Formula & Symmetry & Method & Cell volume per atom [Å³ per atom] \\
\hline
CuFeNbO6 & Pmmm & r2SCAN+U & 13.3 \\